Computed values

## intermetallic Mg5Pd2 (No. 194), (10-11)-oriented surface, terminated by a half-occupied layer of Mg, with Mg and 2 Pd beneath
r²SCAN results
work function: 3.6 eV

## intermetallic Ca4Ni2Zn3 (No. 12), (0 0 1)-oriented surface, Ca-terminated, with Zn beneath
r²SCAN results
work function: 2.9 eV

## intermetallic Zr6Fe7 (No. 166), (10-11)-oriented surface, 4.2 Å slab
PBEsol results
work function: 3.5 eV

## tantalum nickel boride (TaNiB2) (No. 62), (0 0 1)-oriented surface, spin polarisation off
r²SCAN+rVV10 results
work function: 4.9 eV

## Bi4Sb3Te (No. 6), (0 0 1)-oriented surface, Bi-terminated, with 2 Sb beneath
r²SCAN+rVV10 results
work function: 4.2 eV

## Sc6SiTe5 (No. 12), (1 3 1)-oriented surface, Sc-terminated, with Sc4SiTe5 beneath
r²SCAN results
work function: 3.4 eV

## intermetallic HfNb3 (No. 71), (0 1 3)-oriented surface
r²SCAN results
work function: 3.6 eV

## WRh3 (P63/mmc), (10-10) surface, 4.7 Å film
r²SCAN+SOC results
work function: 5.0 eV

## tantalum selenide (Ta5Se2) (No. 139), 2D slab, 2-layer
r²SCAN+D3(BJ) results
work function: 3.8 eV

## Ti2GeSi3 (C2221), (110) surface, ending in 2 Si over 2 Ti
r²SCAN results
work function: 4.3 eV

## Zr4ON3 (No. 65), (2 0 1)-oriented surface
r²SCAN results
work function: 2.0 eV

## intermetallic Sc3Mg2 (No. 123), (1 0 0)-oriented surface, terminated by ScMg (out of ScMg4), with 5 Sc beneath
r²SCAN results
work function: 3.3 eV